DFT results

mTASK run on Cd6S2SeTe3 [Cm], -1% (001) biaxial strain finished: hole effective mass mh* harmonically averaged over directions = 0.342 m₀
vdW-DF3-opt2 run on Ag2HfWO6 [R-3] finished: hole effective mass mh* harmonically averaged over directions = 1.963 m₀
r2SCAN meta-GGA run on Ca2SnMg2Se5 [I4mm], at the lattice parameters of Pb2SnMg2Se5 finished: hole effective mass mh* harmonically averaged over directions = 0.143 m₀
r2SCAN meta-GGA run on SrCaLu4O8 [Amm2] finished: hole effective mass mh* harmonically averaged over directions = 1.426 m₀